Calculated properties

Au1 Cu2 Pd1 Pt1 (Cm, No. 8) | DFT-r2SCAN | volume of the conventional unit cell: 142.5 Å³ | number of formula units Z: 2
Y3RhSb3 (P3m1) | DFT-r2SCAN | volume of the conventional unit cell (7 atoms): 190.8 Å³